Computed values

Within PBE, rhombohedral CuZnO2 in R3m, No. 160 is found to have a unit cell volume (hexagonal axes, 12 atoms) of 143.9 Å³.
tetragonal Na2CdSnTe4 in I-4, No. 82 was studied in GAM, where its unit cell volume equals 663.7 Å³, its number of atoms in the cell equals 16 and its volume per atom equals 41.48 Å³.